DFT results

| formula | space group | system | method | result |
|---|---|---|---|---|
| cubic Ti₆Ga₂O | Fm3̄m | - | DFT-HSE06 | calculated smallest direct gap 0.475 eV; Voigt–Reuss–Hill shear modulus 73.21 GPa; VRH Young's modulus 189.1 GPa; C11 205.1 GPa; C12 124.3 GPa; C44 109.0 GPa |
| InSbF6 | R-3 | on the lattice of InAsF6 | DSH | calculated smallest direct gap 6.226 eV |
| tetragonal RbBaSb | P4/nmm | - | DD-r²SCANH | calculated smallest direct gap 2.042 eV |
| monoclinic WMo₂S₂Se₄ | Cm | - | rev-vdW-DF2 | calculated smallest direct gap 1.268 eV |
| Ga2AlBP4 | P3m1 | +1.5% biaxial strain in the (10-10) plane | r²SCAN+rVV10+SOC | calculated smallest direct gap 0.863 eV |
| rhombohedral ordered Mg₀.₈Zn₀.₂Se | R3m | +3% uniaxial strain along [1-100], other dimensions held | DFT-PBEsol | calculated smallest direct gap 1.715 eV |
| rhombohedral GeAs₂Te₄ | R3̄m | +2% uniaxial strain along [11-20] | DFT-HSE06 | calculated smallest direct gap 0.403 eV |
| MgLaLuO4 | Aem2 | at 4 GPa | AM05 | calculated smallest direct gap 3.949 eV |